Simulation summary

Compound	Space group	Functional	Result
MoNa3F6	P21/c, No. 14	r²SCAN+U	depth of the other spin channel's band edge below the valence band maximum 3.18 eV; energy of the other spin channel's band edge above the conduction band minimum 0.28 eV
Fe4OF7	Cmc21, No. 36	r²SCAN+U	K_0 113 GPa
Ni2TaB4	Immm, No. 71	GGA-PBEsol	heat of formation -0.49 eV per atom
Sr2CN2ICl	Cm, No. 8	r²SCAN	m_h at 7° to [100] 1.4 mₑ; hole eff. mass (b direction) 5.5 mₑ; hole effective mass at 7 degrees from the direction perpendicular to the ab plane 9.8 mₑ